DFT results

TlNpH2Cl8 in P-1 by r2SCAN+rVV10 → electron effective mass along the c axis 3.0 mₑ
strontianite (SrCO₃) by r²SCAN → electron m* (∥ a) 1.0 mₑ, electron effective mass along the c axis 1.0 mₑ, b-axis electron effective mass 1.1 mₑ
K₂TeS₄ in C2/m by r2SCAN+rVV10 → electron mass 19° off the [101] direction 0.42 mₑ, b-axis electron effective mass 3.5 mₑ, electron mass 22° off the [10−1] direction 3.9 mₑ
AsI in C2/m by r2SCAN+rVV10 → b-axis electron effective mass 0.13 mₑ, electron m* (∥ a) 0.32 mₑ, effective electron mass along c* 2.8 mₑ
Li₃MnTi₂S₆ in C2/m by r²SCAN → me* at 2° from a 0.63 mₑ, b-axis electron effective mass 2.1 mₑ, me* at 2° from the ab-plane normal 11 mₑ
Ca₃Be₂(HPO₄)₂(PO₄)₂·4H₂O in P2₁/c by r²SCAN → electron m* (∥ a) 0.50 mₑ, b-axis electron effective mass 0.53 mₑ, effective electron mass along c* 0.54 mₑ
Sr₂ZnNi₂(PO₄)₄ in P1 by r2SCAN+U → electron mass 17° off the [11−1] direction 6.4 mₑ, electron mass 15° off the [1−10] direction 12 mₑ, electron mass 13° off the [111] direction 14 mₑ
AgNiCo2F8 in Cmmm by r2SCAN+U → b-axis electron effective mass 1.0 mₑ, electron m* (∥ a) 2.0 mₑ